Simulation summary

r²SCAN+U gives cubic Ba2PaWO6 (Fm-3m, no. 225) a net spin moment of 0.0 Bohr magnetons per atom.